Calculated properties

* α-MoSi2 [I4/mmm]: r²SCAN-L volume of the unit cell 80.70 Å³, number of formula units Z 2, volume per atom 13.45 Å³
* Y5SbP4 [Immm]: DFT-HSE06 volume of the unit cell 481.9 Å³, number of atoms in the cell 20
* MgCd2Te3 [P3m1]: SevenNet-0 (machine-learned potential) volume of the unit cell (6 atoms) 214.3 Å³
* MoRu2 [Cmcm]: DFT-r2SCAN volume of the unit cell (Z = 4) 170.3 Å³
* wolframite-type gallium niobate: DFT-r2SCAN volume of the unit cell 127.2 Å³, number of atoms in the cell 12, volume per atom 10.60 Å³
* tungsten digermanide [P6_222]: BEEF-vdW volume of the unit cell 139.6 Å³, number of formula units Z 3
* BaPbO2 [P4/mmm]: DFT (LDA) volume of the unit cell 73.34 Å³, number of atoms in the cell 4, volume per atom 18.34 Å³
* Sn3SiGe4 [P3m1]: SevenNet-0 (machine-learned potential) volume of the unit cell 222.2 Å³, number of atoms in the cell 8
* LaPO4 [P21/c]: DFT-r2SCAN volume of the unit cell (24 atoms) 308.6 Å³
* zinc-blende InP [F-43m]: GFN1-xTB (tight binding) volume of the unit cell (8 atoms) 213.4 Å³
* Al4P3Sb [R3m]: PET-MAD-S 1.6 (machine-learned potential) volume of the unit cell (hexagonal axes) 540.9 Å³, number of atoms in the cell 24
* K2La2USe6 [C2/m]: r²SCAN+rVV10 volume of the unit cell (22 atoms) 741.0 Å³
* scandium(III) selenide [P-31c]: DFT-r2SCAN volume of the unit cell 493.2 Å³, number of atoms in the cell 20, volume per atom 24.66 Å³
* CaMnTe2O8 [C2/m]: r²SCAN+rVV10 volume of the unit cell (24 atoms) 331.1 Å³
* Ru2CuSn [Pm]: DFT-r2SCAN volume of the unit cell (80 atoms) 1173 Å³
* Sn2Ge5Si5 [Pm]: DFT-PBEsol volume of the unit cell (12 atoms) 280.7 Å³
* ZnAt2 [C2/c]: r²SCAN+D3(BJ) volume of the unit cell 490.6 Å³, number of atoms in the cell 12
* In3GaTe2Se2 [P3m1]: PBE+D3(BJ) volume of the unit cell 247.7 Å³, number of formula units Z 1, volume per atom 30.97 Å³
* LaPtNbO6 [P2_1/c]: DFT-r2SCAN volume of the unit cell 462.6 Å³, number of formula units Z 4
* titanium nitride fluoride [F-43m]: DFT-r2SCAN volume of the unit cell 117.6 Å³, number of formula units Z 4, volume per atom 9.799 Å³
* MoAlSi [Pnma]: DFT-r2SCAN volume of the unit cell (12 atoms) 170.6 Å³
* Ni5CuSe6 [R-3]: DFT (LDA) volume of the unit cell (hexagonal axes) 525.8 Å³, number of atoms in the cell 36
* Mg6Ir4ZnCdSi4 [Cm]: DFT-r2SCAN volume of the unit cell (32 atoms) 524.9 Å³
* Hf3Mo3C4Si2 [P-3m1]: SevenNet-l3i5 (machine-learned potential) volume of the unit cell 158.9 Å³, number of atoms in the cell 12, volume per atom 13.24 Å³
* Sr2NbO4 [I4/mmm]: AM05 volume of the unit cell (14 atoms) 205.2 Å³
* CeNi2Al3 [P6/mmm]: DFT-PBEsol volume of the unit cell (6 atoms) 94.82 Å³, volume per atom 15.80 Å³
* SrZn2 [I41/amd]: DFT-HSE06 volume of the unit cell (Z = 4) 318.1 Å³, volume per atom 26.51 Å³
* AlAgSeS [P3m1]: AM05 volume of the unit cell (12 atoms) 233.1 Å³, volume per atom 19.42 Å³
* LuSCl [Pmmn]: rev-vdW-DF2 volume of the unit cell 152.0 Å³, number of atoms in the cell 6
* TaFeB [P-62m]: DFT-r2SCAN volume of the unit cell (9 atoms) 98.55 Å³
* VMn2Sn [Ama2]: MACE-MPA-0 (machine-learned potential) volume of the unit cell (16 atoms) 239.4 Å³
* CsKNa2Te2 [P4mm]: vdW-DF2 volume of the unit cell 240.8 Å³, number of formula units Z 1